Calculated properties

At the r²SCAN level, Y3IrCu3 (space group C2/m) shows a mean Bader charge (Y) of 1.59 e, a mean Bader charge (Ir) of -1.75 e and a mean Bader charge (Cu) of -1.00 e.